Simulation summary

Compound; Space group; System; Functional; Remark; Result
Zn4BeS5; I-4m2; -; r²SCAN; signs depend on the cell's orientation; second-harmonic generation coefficient d31 -7.67 pm/V
In2MoO3; P-1; -; r²SCAN; the magnetic order is undecided; magnetization M 0.02 μB/atom
AgCuZrTe3; C2/m; -; HSE06 + spin-orbit coupling; -; "S (undoped, third-best conducting axis, 300 K) 688 μV K⁻¹; S (undoped, third-best conducting axis, 600 K) 433 μV K⁻¹; S (undoped, third-best conducting axis, 900 K) 326 μV K⁻¹"
Cr2P4O13; P21/c; calculated at 600 K; r2SCAN+U; -; "phonon thermal conductivity along the a axis 1.7 W/(m K); lattice thermal conductivity along [010] 2.0 W/(m K); κL along c 1.8 W/(m K)"
Cu3Au2Si; Cm; -; r²SCAN; -; "elastic tensor component C11 215 GPa; elastic tensor component C12 108 GPa; elastic tensor component C13 109 GPa; elastic tensor component C22 171 GPa; elastic tensor component C23 148 GPa; elastic tensor component C33 156 GPa"
NaCePu2Se4; P2/m; -; r2SCAN+rVV10; -; "5d-projected local density of states at the Fermi level per eV per cerium atom 0.22; 4f-projected local density of states at the Fermi level per eV per cerium atom 0.17; 6d-projected local density of states at the Fermi level per eV per plutonium atom 0.22; 5f-projected local density of states at the Fermi level per eV per plutonium atom 1.47; 4p-projected local density of states at the Fermi level per eV per selenium atom 0.020"
K2SmMoO4(PO4); Ibca; -; r²SCAN; -; "average vibrational frequency of the potassium atoms 111 1/cm; average vibrational frequency of the samarium atoms 148 1/cm; average vibrational frequency of the molybdenum atoms 286 1/cm; average vibrational frequency of the phosphorus atoms 646 1/cm; average vibrational frequency of the oxygen atoms 458 1/cm"
KMg2Cd2P3; R-3m; -; r²SCAN; -; frequency of the lowest Γ-point optical mode (negative values denote imaginary frequencies) 53.19 1/cm
Mg2HgCdSe4; I-42m; Cr on Mg's site; r2SCAN+rVV10 with HSE06 band edges; -; emission bandwidth at room temperature for electron capture by a center of charge +1 0.34 eV
SrY3Ag4; P4/mmm; -; r²SCAN; -; "width of the hyperbolic region 0.00 eV; mean imaginary dielectric constant ε₂ due to interband transitions at wavelengths of 800 to 2500 nm 24"
CaCdZn3Se5; Imm2; -; r²SCAN; -; "frequency of the lowest Γ-point optical mode (negative values denote imaginary frequencies) 23.41 1/cm; relative permittivity εr (electronic contribution, averaged over directions) 5.833; static refractive index n(0) averaged over directions 2.415"
GaB3N3As; P3m1; -; PET-OMAD-S (machine-learned potential); -; frequency of the lowest Γ-point optical mode (negative values denote imaginary frequencies) 116.4 1/cm